DFT results

MoSeS [P-3m1], Se vacancy | r2SCAN+rVV10 with HSE06 band edges | 0–0 transition energy for hole capture starting from charge state -1: 0.81 eV | Franck–Condon shift for hole capture at charge -1: 0.08 eV | E<sub>em</sub> (radiative h⁺ capture, initial charge -1): 0.73 eV | photoluminescence linewidth at room temperature for recombination of a valence-band hole with the defect in charge state -1: 0.15 eV
Al3 B1 C3 [P6<sub>3</sub>cm], boron vacancy defect (Vac<sub>B</sub>), site 4b at 1/3 2/3 0.26 | r2SCAN with HSE06 band edges (remark: further charges may be stable) | 0–0 transition energy for hole capture starting from charge state -1: 1.34 eV | Franck–Condon shift for hole capture at charge -1: 0.54 eV | mean phonon energy E<sub>ph</sub> for capture of a hole by the -1 charge state: 66 meV | lower-bound Huang-Rhys factor for capture of a hole by the defect with charge -1: 8.2 | classical NMP hole-capture barrier (initial charge state -1): 0.29 eV | E<sub>em</sub> (radiative h⁺ capture, initial charge -1): 0.80 eV
Cd1 Mg2 S2 Se1 [Cmc2<sub>1</sub>], selenium vacancy defect (Vac<sub>Se</sub>) | r2SCAN+rVV10 with HSE06 band edges | 0–0 transition energy for hole capture starting from charge state +1: 1.96 eV | Franck–Condon shift for hole capture at charge +1: 1.29 eV | mean phonon energy E<sub>ph</sub> for capture of a hole by the +1 charge state: 18 meV | lower-bound Huang-Rhys factor for capture of a hole by the defect with charge +1: 70.8 | classical NMP hole-capture barrier (initial charge state +1): 0.09 eV | E<sub>em</sub> (radiative h⁺ capture, initial charge +1): 0.67 eV
La2MgPtO6 [P21/c], Mg on Pt's site | r2SCAN with HSE06 band edges (remark: further charges may be stable) | zero-phonon energy for electron capture at a centre of charge -1: 3.29 eV | lattice relaxation energy for electron capture by the -1 charge state: 0.62 eV | average phonon energy ⟨ħω⟩ for electron trapping at a defect of charge -1: 67 meV | lower bound on the Huang–Rhys factor S for electron capture in charge state -1: 9.3 | classical barrier for electron capture by multiphonon emission at a center of charge -1: 2.87 eV | PL peak position for radiative electron capture by the -1 charge state: 2.67 eV
DyMoO4Cl [C2/m], interstitial H | r2SCAN with HSE06 band edges | 0–0 transition energy for hole capture starting from charge state 0: 2.70 eV | Franck–Condon shift for hole capture at charge 0: 1.20 eV | E<sub>em</sub> (radiative h⁺ capture, initial charge 0): 1.51 eV | photoluminescence linewidth at room temperature for recombination of a valence-band hole with the defect in charge state 0: 0.74 eV
Al2 Te5 [C2/m], substitutional antimony impurity at the tellurium site (Sb<sub>Te</sub>), site 2a at 0 0 0 | r2SCAN+rVV10 with HSE06 band edges | 0–0 transition energy for hole capture starting from charge state -1: 0.83 eV | Franck–Condon shift for hole capture at charge -1: 0.23 eV | mean phonon energy E<sub>ph</sub> for capture of a hole by the -1 charge state: 16 meV | lower-bound Huang-Rhys factor for capture of a hole by the defect with charge -1: 14.6 | classical NMP hole-capture barrier (initial charge state -1): 0.41 eV | E<sub>em</sub> (radiative h⁺ capture, initial charge -1): 0.61 eV
Be3 O4 Sr1 [P-62c], substitutional lithium impurity at the strontium site (Li<sub>Sr</sub>) | r2SCAN with HSE06 band edges (remark: further charges may be stable) | zero-phonon energy for electron capture at a centre of charge 0: 4.11 eV | lattice relaxation energy for electron capture by the 0 charge state: 1.24 eV | average phonon energy ⟨ħω⟩ for electron trapping at a defect of charge 0: 83 meV | lower bound on the Huang–Rhys factor S for electron capture in charge state 0: 14.9 | classical barrier for electron capture by multiphonon emission at a center of charge 0: 1.66 eV | PL peak position for radiative electron capture by the 0 charge state: 2.87 eV
Pa1 Rb1 S3 [Pm-3m], hydrogen in an interstitial position (H<sub>i</sub>) | r2SCAN+rVV10 with HSE06 band edges | 0–0 transition energy for hole capture starting from charge state 0: 1.61 eV | Franck–Condon shift for hole capture at charge 0: 0.31 eV | mean phonon energy E<sub>ph</sub> for capture of a hole by the 0 charge state: 58 meV | lower-bound Huang-Rhys factor for capture of a hole by the defect with charge 0: 5.3 | classical NMP hole-capture barrier (initial charge state 0): 1.38 eV | E<sub>em</sub> (radiative h⁺ capture, initial charge 0): 1.30 eV